We ran r2SCAN meta-GGA on Pt₇Mg₄Ge₆ [Im3̄m, cubic] and found that its reflectance (450 nm) is 56 %, its reflectance (550 nm) is 55 %, its reflectance (633 nm) is 56 % and its reflectance (650 nm) is 56 %. When ordered WS₁.₅Te₀.₅ [P2/m, monoclinic] is calculated with BEEF-vdW (remark: doubtful), the mean electron mass is 0.64 electron masses. We ran r2SCAN meta-GGA on Zn₄Ca₅ [C2/m, monoclinic] and found that its interband ε2 (0.5 eV) is 87, its interband ε2 (0.75 eV) is 44, its interband ε2 (1 eV) is 32, its interband ε2 (1.25 eV) is 24, its interband ε2 (1.5 eV) is 14 and its interband ε2 (2 eV) is 5.6. When free carriers (electrons) in pyrochlore Pt₂Tl₂O₇ is calculated with HSE06 with spin–orbit coupling, the highest power factor over relaxation time (300 K) is 2.7 ×10¹⁰ W/(m K² s), the highest power factor over relaxation time (600 K) is 7.2 ×10¹⁰ W/(m K² s) and the highest power factor over relaxation time (900 K) is 13 ×10¹⁰ W/(m K² s). When a cubic PdSb₂(100)/orthorhombic SiB₃(100) junction is calculated with r2SCAN+rVV10 (remark: this method failed a lab check: work of separation), the work of separation is 2.81 J/m². When the (101̄0) Pt₂IrY₃Mg₃ surface [P6̄2m, hexagonal] (18.9 Å thick) is calculated with DFT (PBEsol), the work function is 3.2 eV. When ZnCu₂SiTeS₃ [Cm, monoclinic] is calculated with r2SCAN meta-GGA, the static permittivity is 10. When Cd₂HgSeS₂ [Imm2, orthorhombic] is calculated with r2SCAN+rVV10, the volume is 26 Å³ per atom.